According to r2SCAN, Ga$_{4}$Ti$_{8}$CN$_{3}$ (P$\bar{3}$m1) has a unit cell volume (Z = 1) of 209.1 Å³.